DFT results

| Crystal | Space group | Theory | Result |
|---|---|---|---|
| GaAl3 | C2/m, no. 12 | DFT-r2SCAN | unit cell volume 129.3 Å³; number of formula units Z 2 |
| LiAgIn2S4 | I-4, no. 82 | PET-MAD-S 1.6 (machine-learned potential) | unit cell volume (16 atoms) 379.4 Å³ |